First-principles data

1. YAu [Cmcm]: DFT (r2SCAN) elastic constant C11 110 GPa, elastic constant C12 66.4 GPa, elastic constant C13 69.5 GPa, elastic constant C22 140 GPa, elastic constant C23 83.1 GPa, elastic constant C33 128 GPa
2. Ba3(PO4)2 [R-3m]: DFT (r2SCAN) m_h (∥ ab) 4.9 mₑ, m*_h,∥c 1.8 mₑ
3. BaPbTe2 [R-3m, rhombohedral]: DFT (PBEsol) direction-averaged hole mass m_h (harmonic mean) 0.346 mₑ, arithmetic mean of the Voigt and Reuss shear moduli 19.65 GPa, VRH Young's modulus 50.24 GPa, elastic stiffness coefficient c11 61.95 GPa, elastic stiffness coefficient c12 18.39 GPa
4. AgIn12Bi6 (10-11) [R-3, rhombohedral], 16.2 Å film: BEEF-vdW E_vac − E_F 4.07 eV
5. CaWO4 [I41/a]: r2SCAN+rVV10 net magnetic moment μ 0.00 μB/atom
6. Na2Si2O5 [P21/c]: DFT (r2SCAN) m_h at 2° to the (100) plane normal 9.2 mₑ, valence-band hole effective mass at an angle of 2° to c 14 mₑ, m_h* (∥ b) 15 mₑ
7. Li4Cu [I4/mmm, tetragonal]: AM05 calculated energy gap 0.00 eV
8. BaCu2O4 [I41/a, tetragonal], temperature: 900, bands: hse06, carriers: electrons, doping: 19: AMSET without the carriers' screening of phonons (r2SCAN's bands fitted to HSE06's, with spin-orbit coupling) AMSET electron drift mobility at T = 900 K 0.0 cm² V⁻¹ s⁻¹, electron drift mobility along the second-best axis at T = 900 K from AMSET 0.0 cm² V⁻¹ s⁻¹, ratio of POP to total scattering rate for electrons in the pristine crystal at T = 900 K 93 %, polar optical phonon scattering rate of electrons in the pure crystal at 900 K 387.4 per ps, electron drift mobility μ computed using AMSET at a carrier density of 10¹⁹ cm⁻³ and 900 K 0.0 cm² V⁻¹ s⁻¹, electrical conductivity at an electron concentration of 10¹⁹ cm⁻³ and 900 K (AMSET) 1 S/cm